At the PBEsol level, tetragonal Sc₄ZrN₅ (I4/mmm) shows a formation energy of -2.08 eV per atom.
According to r2SCAN, orthorhombic Y₃BiO₇ (Cmcm) has a formation energy of -2.99 eV per atom.
According to r2SCAN, tetragonal RbOsF₈ (P4/nmm) has a formation energy of -2.09 eV per atom.
At the r2SCAN level, Sr3Pd6Al2 (Im-3m) shows a formation energy of -0.72 eV per atom.
According to r2SCAN, orthorhombic Mg₃RhGa (Cmcm) has a formation energy of -0.43 eV per atom.
According to r2SCAN, trigonal TiV₈Mo₃ (P3m1) has a formation energy of -0.01 eV per atom.
At the r2SCAN level, monoclinic ZrNb₃Mn₄Si₄ (Pm) shows a formation energy of -0.63 eV per atom.
According to r2SCAN-L, monoclinic LaGa₂Cu₃O₆ (C2/m) (remark: doubtful: it includes the strain energy of another functional's geometry) has a formation energy of -1.72 eV per atom.
According to PET-OMat-S (machine-learned potential), tetragonal Y₂IrCuC (P4/mmm) has a formation energy of -0.50 eV per atom.
According to vdW-DF2, tetragonal Cu₂HgSiS₄ (I4̄2m) has a formation energy of -0.45 eV per atom.
At the PBEsol+D3(BJ) level, tetragonal BeS (beryllium sulfide) (P4₂/mnm) (remark: doubtful: it includes the strain energy of another functional's geometry) shows a formation energy of -1.11 eV per atom. In experiments on BeS (F-43m), the formation enthalpy is -55.8 kcal/mol, or -1.21 eV/atom (298 K).
At the SCAN+rVV10 level, tetragonal ScPd₅As (P4/mmm) shows a formation energy of -0.79 eV per atom.
According to r2SCAN, tetragonal TiNi₄Al₃ (P4/mmm) has a formation energy of -0.63 eV per atom.
According to PBEsol, cubic Rh₂CuGa (Fm3̄m) has a formation energy of -0.37 eV per atom.
At the r2SCAN level, a random substitutional alloy of MgGe₀.₃₇₅Si₀.₆₂₅N₂ (Pna2₁) shows a formation energy of -1.12 eV per atom.
According to r2SCAN, C15 TiCo2 (Fd-3m) has a formation energy of -0.22 eV per atom.
At the PBEsol level, TiNbAlC (P-3m1) shows a formation energy of -0.68 eV per atom.
According to r2SCAN, tetragonal CaScPd₂ (P4/mmm) has a formation energy of -0.81 eV per atom.
At the RPA@r2SCAN level, cubic HfAuCu₄ (F4̄3m) shows a formation energy of -0.25 eV per atom.
According to HSE06, tetragonal Hg₂SnGeP₄ (I4̄) has a formation energy of -0.01 eV per atom.
At the MS0 level, monoclinic Cd₃Zn₄SSe₆ (Cm) (remark: doubtful: it includes the strain energy of another functional's geometry) shows a formation energy of -0.65 eV per atom.
According to LDA, orthorhombic Ta₅Ru (Cmmm) (remark: doubtful: it includes the strain energy of another functional's geometry) has a formation energy of -0.15 eV per atom.
At the PET-OMat-S (machine-learned potential) level, tetragonal CdSnSe₂ (P4/mmm) shows a formation energy of -0.45 eV per atom.
At the HSE06 level, Pt2Ni4AlGe5 (I4/mmm) shows a formation energy of -0.21 eV per atom.